Computed values

r²SCAN gives ZrVSn (space group I4/mmm) a V_zz at the Zr nucleus of -3.38 ×10²¹ V/m², a Zr quadrupolar asymmetry parameter η_Q of 0.00, a size of the Zr NMR quadrupolar coupling C_Q of 14.4 MHz, a highest NQR transition frequency for Zr of 4.31 MHz, a V_zz at the V nucleus of -0.52 ×10²¹ V/m² and a V quadrupolar asymmetry parameter η_Q of 0.11.

r²SCAN predicts that Ba2WMoO8 (space group I-4) (at 300 K) has a phonon frequency at which cumulative κ_lat reaches 50% of the total of 44 cm^-1 and a phonon frequency at which cumulative κ_lat reaches 90% of the total of 146 cm^-1.

r²SCAN predicts that LuFe4Ge2(010) surface (space group Pnnm, No. 58) has a γ_surf of 1.9 J m⁻².

GGA-PBEsol gives Pt6Ag2Zn (space group Fmmm, No. 69) ((001)-plane biaxial strain: +3.6%, cell clamped out of plane) a mean density of states in a window of roughly ±0.2 eV centred on E_F of 1.046 states/eV per atom, a strain energy of 52.85 meV atom⁻¹ and a ⟨σ_∥⟩ (tension positive) of 13.98 GPa.